Computed values

CoIn4 [I4/mmm] / PBEsol / unit cell volume 222.8 Å³ / number of formula units Z 2
PtZr2S3Se3 [P3m1] / LDA / unit cell volume 188.5 Å³ / number of formula units Z 1
GeS2 [Fd-3m] / r2SCAN / unit-cell volume 940.3 Å³ / number of atoms in the cell 48 / volume per atom 19.59 Å³
rutile-type WO2 / LDA / cell volume (6 atoms) 64.58 Å³
Sn2Sb2Te4S [P-3m1] / r²SCAN+rVV10 / volume of the unit cell (9 atoms) 279.8 Å³
BiTeI [P3m1] / PBEsol / unit cell volume (Z = 1) 112.0 Å³
Zr4CoNiPt2 [Pm] / MACE-MPA-0 (machine-learned potential) / unit cell volume (Z = 1) 145.0 Å³
Ba2Pb4(OH)2S5 [R-3m] / vdW-DF3-opt2 / volume of the conventional unit cell (hexagonal axes) 1048 Å³ / number of formula units Z 3
CsAu4Cd4 [P4/mmm] / r²SCAN+rVV10 / volume of the unit cell (Z = 1) 208.5 Å³
Sc6Ge2SbTe3 [C2/m] / r2SCAN / volume of the unit cell 579.1 Å³ / number of formula units Z 2
bcc In / r2SCAN / volume of the conventional unit cell 53.27 Å³ / number of atoms in the cell 2 / volume per atom 26.64 Å³
Au2PdAg [Fm-3m] / PBEsol / cell volume 261.0 Å³ / number of atoms in the cell 16
MgCdSi2As2P2 [P1] / r2SCAN / unit-cell volume 177.9 Å³ / number of atoms in the cell 8 / volume per atom 22.24 Å³
Sr2Pd2Mn2SiGe3 [C2] / r2SCAN / unit cell volume 392.3 Å³ / number of formula units Z 2
YNiSi3 [Cmmm] / BLYP / unit cell volume 344.6 Å³ / number of atoms in the cell 20
Sr5Pt2Ag [I4/mcm] / r2SCAN / volume of the unit cell (32 atoms) 1035 Å³
Hf3Ir2PdZnIn2 [Amm2] / PET-MAD-S 1.6 (machine-learned potential) / cell volume (18 atoms) 322.8 Å³ / volume per atom 17.93 Å³
spinel MgIn2O4 [Fd-3m] / AM05 / conventional cell volume 718.8 Å³ / number of atoms in the cell 56 / volume per atom 12.83 Å³
BaCdAg2Te2F2 [P4mm] / PET-MAD-S 1.6 (machine-learned potential) / unit-cell volume 181.0 Å³ / number of formula units Z 1
BaCa2Br6 [P-31m] / PET-OMat-S (machine-learned potential) / conventional cell volume 343.3 Å³ / number of atoms in the cell 9 / volume per atom 38.14 Å³
AuSn4 [Ccce] / LDA / volume of the unit cell (Z = 4) 484.9 Å³
awaruite (Ni3Fe) / optB86b-vdW / cell volume V (Z = 1) 43.28 Å³
KCrCl3 [Ibam] / r²SCAN+U / unit cell volume 491.4 Å³ / number of formula units Z 4
ZnSnCSe [I212121] / PET-OMAD-S (machine-learned potential) / volume of the unit cell 306.2 Å³ / number of formula units Z 4
Zr3C2 [P63/mmc] / r2SCAN / unit-cell volume 158.8 Å³ / number of formula units Z 2
In5AlPSb5 [Cm] / PBE / conventional cell volume 812.1 Å³ / number of atoms in the cell 24
NaV2SiO6 [Cc] / r²SCAN+U / volume of the conventional unit cell (Z = 4) 455.6 Å³ / volume per atom 11.39 Å³
NbO2F [Cmmm] / r2SCAN / cell volume V (Z = 4) 260.6 Å³
La3TiAl2O9 [P4/mmm] / MACE-MPA-0 (machine-learned potential) / cell volume 172.7 Å³ / number of formula units Z 1 / volume per atom 11.52 Å³
CuAuTa2Se5 [P21/m] / r²SCAN+rVV10 / conventional cell volume 1555 Å³ / number of formula units Z 8 / volume per atom 21.60 Å³
Rb2Cs2ThO4 [C2/m] / r2SCAN / unit cell volume (Z = 2) 441.1 Å³
C16H4Br4N4 [P-1] / HSE06+D3 / volume of the conventional unit cell (Z = 1) 398.2 Å³